{"compound": "SnNbTiB", "space_group": "P6̄m2", "method": "r2SCAN", "volume [Å³/atom]": 16.1}
{"compound": "C₁₀H₂₀MnO₁₂", "space_group": "P1̄", "method": "r2SCAN+U+rVV10", "d_NN(H–O) [Å]": 0.97, "d_NN(H–C) [Å]": 1.08, "d_NN(C–O) [Å]": 1.26, "d_NN(Mn–O) [Å]": 2.15}
{"compound": "Zr2InN", "space_group": "P63/mmc", "system": "-0.75% biaxial strain in the (0001) plane", "method": "HSE06", "softest optical mode frequency at q = 0 (negative if unstable) [cm-1]": 66.39}
{"compound": "tellurium dioxide (TeO₂)", "space_group": "P2₁/c", "method": "HSE06+D3", "theoretical VBM–CBM gap [eV]": 3.41, "lab value": "TeO2 (P41212): optical gap = 3.5 eV"}
{"compound": "TaO(PO4)", "space_group": "Cc", "method": "r2SCAN", "max. EO coefficient r_ij [pm/V]": 109, "(n³r)_max [pm/V]": 984, "max. EO figure of merit n³r/ε_r (ε_r parallel to the field) [pm/V]": 13.8}
{"compound": "K₄P₃", "space_group": "Cmcm", "method": "r2SCAN+rVV10", "position of the reflectivity dip [nm]": 600, "reflectance at the local minimum of the reflection spectrum [%]": 12}
{"compound": "AlNi₂", "space_group": "Pnma", "method": "r2SCAN", "unscreened Drude plasma energy [eV]": 4.00, "unscreened plasma energy (minimum over polarisation directions) [eV]": 2.68, "ħω of the lowest plasmon [eV]": 18.89, "localized surface plasmon resonance quality factor −ε_1/ε_2 at 633 nm": 0.44, "α_s (opaque sample) [%]": 38, "light transmittance τ_v of a 10 nm layer [%]": 30}
{"compound": "Ba6H8S", "space_group": "R-3", "method": "r2SCAN", "D(E_F) [per eV per atom]": 0.11}
{"compound": "TiPN₃", "space_group": "Amm2", "system": "at 300 K", "method": "r2SCAN", "median heat-carrier MFP [nm]": 19, "median v_g of heat-carrying phonons [km s⁻¹]": 5.5, "median phonon lifetime (heat-carrying modes) [ps]": 2.9}
{"compound": "Cu₃Ni₄V", "space_group": "I4/mmm", "method": "r2SCAN", "average net Bader charge per V atom [e]": 1.15, "average net Bader charge per Ni atom [e]": -0.24, "average net Bader charge per Cu atom [e]": -0.07}
{"compound": "Ni₃LiO₆", "space_group": "C2/m", "method": "r2SCAN", "volume [Å³/atom]": 9.9}
{"compound": "CdBeSi₂P₄", "space_group": "I4̄", "system": "on the lattice of BeZnSi2P4", "method": "r2SCAN", "theoretical minimum direct energy gap [eV]": 1.599}
{"compound": "MoNaF₆", "space_group": "Fm3̄m", "method": "SOGGA", "net magnetization [μ_B/atom]": 0.12}
{"compound": "Ag₂VO₆As", "space_group": "P1̄", "method": "HSE06", "theoretical E_g (direct) [eV]": 2.96, "bandgap calculated with spin–orbit coupling (SOC) [eV]": 2.88}
{"compound": "elpasolite cesium sodium yttrium fluoride", "method": "r2SCAN shifted to the HSE06 gap", "photon energy at which the direct absorption coefficient reaches 10 μm⁻¹ [eV]": 10.20, "absorption coefficient at 589 nm from direct transitions [per μm]": 0.00, "ideal solar conversion efficiency of a 0.5 micron thick PV cell without phonon-assisted absorption [%]": 0.0}
{"compound": "SrBi4Fe4TiO15", "space_group": "Cm", "method": "r2SCAN", "magnetic transition temperature from mean-field theory (MFT) [K]": 558, "paramagnetic Curie–Weiss temperature [K]": -618, "energy span of the magnon dispersion [meV]": 77, "max. magnon speed [km s⁻¹]": 19}